Computed values

According to r2SCAN+U, MoO6TaV (space group No. 163) has a magnitude of the V spin magnetic moment with spin-orbit coupling of 1.49 Bohr magnetons, a magnitude of the Mo spin magnetic moment with spin-orbit coupling of 1.28 Bohr magnetons and a total spin magnetic moment with spin-orbit coupling of 4.00 μB per formula unit.